Formula & Space group & Case & Functional & Remark & Result \\
\hline
fluorite-type NiSi2 & Fm-3m & Va_Ni-mediated Au_Ni diffusion & r²SCAN & In r2SCAN the search met a form with two or more host atoms on other elements' sites, 3.1 eV under the path's top & energy barrier for three-dimensional migration 3.60 eV; highest saddle-point energy for solute jumps 1.05 eV \\
β-Ga2O3 & - & Va_Ga-mediated Zr_Ga diffusion, charge state -2 & RPA+ on HSE06's orbitals & r2SCAN's barrier changed by -0.36 eV from the smaller supercell to the larger, so it may not be converged in the cell's size; r2SCAN's value in the smaller cell, where this and the later corrections are taken, differs from the larger cell's by 0.36 eV; this method missed its lab check & E_m along [0 1 0] 2.25 eV \\
polar orthorhombic HfO2 & - & migration of the Hf vacancy, charge state -4 & HSE & not checked against measurements & migration barrier for the shortest hop (3.41 Å) 2.89 eV \\
BN & P63/mmc & Pd migration by the interstitial mechanism, hexagonal, charge 0 & HSE & - & energy barrier for migration within the (0 0 1) plane 0.04 eV \\
SnBr2 & Pnma & Sn migration by the vacancy mechanism, charge: 2, path: the easiest & HSE06 on a learned potential's paths & - & migration barrier 0.89 eV \\
ilmenite MgTiO3 & - & Mg interstitial migration, ion charge: 2, path: the easiest & r²SCAN on a learned potential's paths & - & migration barrier 2.17 eV \\
orthorhombic YF3 & Pnma & Li interstitial migration, charge state +1 & r²SCAN & - & E_m along [0 1 0] 1.10 eV; upper limit on E_mig for 3D diffusion 1.57 eV \\
α-quartz SiO2 & P3_221 & Pd interstitial migration, charge state 0 & r²SCAN & - & E_m along [0 0 1] 0.06 eV; upper limit on E_mig for 3D diffusion 0.31 eV \\
bixbyite In2O3 & - & Ru interstitial migration, charge state +2 & r²SCAN & At the highest saddle the closed shell isn't the lowest electronic state; If the spin changes on the way, to 2 unpaired electrons, the barrier in r2SCAN could be as low as 2.16 eV; this method missed its lab check & migration barrier in all three dimensions 2.80 eV \\
bixbyite Y2O3 & - & Ni interstitial migration, charge state +2, unpaired electrons: 2 & RPA+ on HSE06's orbitals & this method missed its lab check & migration barrier in all three dimensions 1.24 eV \\
fluorite-type CaF2 & - & migration of the F vacancy, charge state +1 & CCSD(T) embedded in RPA+ & - & migration barrier for the shortest hop (2.72 Å) 0.29 eV \\
CdTe & - & P interstitial migration, charge state +1 & r²SCAN & At the highest saddle the closed shell isn't the lowest electronic state & energy barrier for three-dimensional migration 0.65 eV \\
ZnAs2 & P2_1/c & migration of the Zn vacancy, path: the easiest & HSE06 on a learned potential's paths & - & migration barrier 1.02 eV \\
AlAs & - & Va_Al-mediated Sn_Al diffusion, charge state -2 & HSE & this method missed its lab check & migration barrier in all three dimensions 1.97 eV \\
rhombohedral YOF & R-3m & Zn interstitial migration, charge state 0 & r²SCAN & - & energy barrier for migration within the (0 0 1) plane 0.87 eV; upper limit on E_mig for 3D diffusion 2.19 eV \\
rock-salt YSe & - & Se interstitial migration, path: the easiest & r²SCAN on a learned potential's paths & - & migration barrier 0.30 eV \\